Simulation summary

Crystal	Symmetry	System	Theory	Result
Al2BiP	I-42d	at 600 K	r²SCAN+rVV10	median mean free path (MFP) of heat-conducting phonons 330 nm; median velocity of the phonons responsible for heat conduction 2.4 km s⁻¹; median phonon scattering time for heat-carrying modes 120 ps
zinc beryllium telluride (ZnBeTe$_{2}$)	Pmc2$_{1}$, no. 26	evaluated at temperature T = 300 K	r²SCAN+rVV10	median mean free path (MFP) of heat-conducting phonons 170 nm; median velocity of the phonons responsible for heat conduction 2.1 km s⁻¹; median phonon scattering time for heat-carrying modes 67 ps
barium strontium uranium oxide (Ba$_{2}$SrUO$_{6}$)	P2$_{1}$/c, no. 14	evaluated at temperature T = 300 K	DFT-r2SCAN	median mean free path (MFP) of heat-conducting phonons 21 nm; median velocity of the phonons responsible for heat conduction 2.3 km s⁻¹; median phonon scattering time for heat-carrying modes 8.9 ps
orthorhombic Sm2US5	#62	at 300 K	DFT-r2SCAN	median mean free path (MFP) of heat-conducting phonons 41 nm; median velocity of the phonons responsible for heat conduction 2.3 km s⁻¹; median phonon scattering time for heat-carrying modes 15 ps
Co(VO)2(PO4)2	P21/c	at 600 K	r²SCAN+U	median mean free path (MFP) of heat-conducting phonons 10 nm; median velocity of the phonons responsible for heat conduction 3.5 km s⁻¹; median phonon scattering time for heat-carrying modes 2.6 ps
cobalt blue (CoAl$_{2}$O$_{4}$)	-	evaluated at temperature T = 300 K	r²SCAN+U	median mean free path (MFP) of heat-conducting phonons 88 nm; median velocity of the phonons responsible for heat conduction 4.4 km s⁻¹; median phonon scattering time for heat-carrying modes 17 ps
BaH2SiP4O14	P-1	at 600 K	DFT-r2SCAN	median mean free path (MFP) of heat-conducting phonons 1.9 nm; median velocity of the phonons responsible for heat conduction 2.4 km s⁻¹
magnesium chromium nitride (Mg$_{2}$CrN$_{3}$)	Cmc2$_{1}$, no. 36	evaluated at temperature T = 300 K	DFT-r2SCAN	median mean free path (MFP) of heat-conducting phonons 86 nm; median velocity of the phonons responsible for heat conduction 4.6 km s⁻¹; median phonon scattering time for heat-carrying modes 15 ps
Eu$_{2}$Sn$_{2}$O$_{7}$ pyrochlore	-	evaluated at temperature T = 300 K	DFT-r2SCAN	median mean free path (MFP) of heat-conducting phonons 170 nm; median velocity of the phonons responsible for heat conduction 3.4 km s⁻¹; median phonon scattering time for heat-carrying modes 28 ps
CoSi(BO$_{3}$)$_{2}$	R$\bar{3}$, no. 148	evaluated at temperature T = 300 K	r²SCAN+U	median mean free path (MFP) of heat-conducting phonons 50 nm; median velocity of the phonons responsible for heat conduction 5.1 km s⁻¹; median phonon scattering time for heat-carrying modes 8.8 ps
barium strontium antimonide (BaSr$_{2}$Sb$_{2}$)	P$\bar{3}$m1, no. 164	evaluated at temperature T = 300 K	r²SCAN+rVV10	median mean free path (MFP) of heat-conducting phonons 22 nm; median velocity of the phonons responsible for heat conduction 2.0 km s⁻¹; median phonon scattering time for heat-carrying modes 10 ps
barium gold tin sulfide (BaAu$_{2}$SnS$_{4}$)	I222, no. 23	evaluated at temperature T = 600 K	r²SCAN+rVV10	median mean free path (MFP) of heat-conducting phonons 7.0 nm; median velocity of the phonons responsible for heat conduction 1.3 km s⁻¹; median phonon scattering time for heat-carrying modes 5.1 ps